Computed values

## calcite-type VBO$_{3}$
r²SCAN results
conventional cell volume (hexagonal axes, 30 atoms): 268.2 Å³
volume per atom: 8.940 Å³

## Mg$_{2}$Pb$_{3}$Se$_{3}$Te$_{2}$ (space group #44)
PET-OMat-S (machine-learned potential) results
unit cell volume (Z = 2): 573.7 Å³

## Ba$_{3}$Cu$_{2}$Si$_{4}$ (space group #12)
r²SCAN results
volume of the conventional unit cell: 454.8 Å³
number of atoms in the cell: 18
volume per atom: 25.27 Å³

## In2BiTe (space group R-3m)
r²SCAN+rVV10 results
conventional cell volume (hexagonal axes, Z = 3): 358.3 Å³

## Hf$_{2}$TiVO$_{8}$ (space group #44)
SevenNet-0 (machine-learned potential) results
cell volume V (24 atoms): 280.8 Å³

## Au$_{3}$Fe (space group #12)
PBEsol results
cell volume: 126.7 Å³
number of atoms in the cell: 8

## AgHg2AsI2 (space group I-42d)
r²SCAN+rVV10 results
unit cell volume (24 atoms): 779.5 Å³

## Ca$_{10}$(O$_{2}$)(PO$_{4}$)$_{6}$ (space group #1)
r²SCAN results
unit-cell volume (42 atoms): 528.4 Å³

## HfZrSn (space group #129)
PBEsol results
cell volume V (6 atoms): 132.0 Å³
volume per atom: 22.01 Å³

## RbIrSe$_{2}$ (space group #166)
BLYP results
unit cell volume (hexagonal axes, Z = 3): 315.3 Å³

## Mn$_{2}$Fe$_{5}$Ni (space group #38)
PET-OMat-S (machine-learned potential) results
unit cell volume (Z = 2): 180.7 Å³

## ZrCl2 (space group P63/mmc)
r²SCAN+rVV10 results
volume of the conventional unit cell: 128.6 Å³
number of formula units Z: 2

## Be$_{2}$PO$_{3}$N (space group #11)
r²SCAN results
unit-cell volume: 122.8 Å³
number of atoms in the cell: 14

## Pr2MgGe2 (space group P4/mbm)
r²SCAN results
unit-cell volume: 250.0 Å³
number of formula units Z: 2
volume per atom: 25.00 Å³

## In4P2NSb (space group Pmm2)
PBEsol results
cell volume V: 194.2 Å³
number of formula units Z: 1

## Mn2PtCu (space group F222)
SOGGA11 results
remark: not the ground state
conventional cell volume: 232.4 Å³
number of formula units Z: 4

## Pt$_{2}$Si (space group #225)
PBEsol results
unit-cell volume (Z = 4): 183.0 Å³
volume per atom: 15.25 Å³

## MgMn2Ni4Al (space group P4/mmm)
r²SCAN results
cell volume: 99.44 Å³
number of atoms in the cell: 8

## PbMnF$_{5}$ (space group #15)
PBE+U results
cell volume V (28 atoms): 481.9 Å³

## ScInGaAlS6 (space group Cm)
PET-MAD-S 1.6 (machine-learned potential) results
unit-cell volume: 447.4 Å³
number of formula units Z: 2

## NbNiCuAl (space group #187)
HSE06 results
conventional cell volume: 110.1 Å³
number of atoms in the cell: 8

## TaNb$_{2}$N$_{3}$ (space group #155)
PBE results
volume of the conventional unit cell (hexagonal axes, Z = 3): 196.9 Å³

## CuAl$_{3}$ (space group #12)
PBEsol results
cell volume V (Z = 2): 117.9 Å³

## Sc$_{8}$As$_{3}$PSe$_{3}$ (space group #166)
r²SCAN results
volume of the unit cell (hexagonal axes, 45 atoms): 956.2 Å³
volume per atom: 21.25 Å³